DFT results

With HSE06 hybrid DFT, we obtain for SiB$_5$C (Cm, no. 8) a calculated bandgap energy of 3.07 eV.